DFT results

- NpLa2O6 (space group #12): r2SCAN neptunium site moment 0.96 μ_B
- Na2CuO4H4 (space group #33): r2SCAN copper site moment 0.68 μ_B